According to self-consistent phonons (a learned potential corrected by r2SCAN+rVV10, on DFT's structure as the potential relaxed it when warm), Rb1 Sb1 Zn1 in P6_3/mmc (temperature: 300) has a minimum T with no imaginary phonon modes (SCPH + r²SCAN-corrected MLIP) of 0.0 K.
At the self-consistent phonons (a learned potential corrected by r2SCAN, on DFT's structure as the potential relaxed it when warm) level, Ag1 Li1 Te1 in Pnma (temperature: 600) shows a minimum T with no imaginary phonon modes (SCPH + r²SCAN-corrected MLIP) of 0.0 K.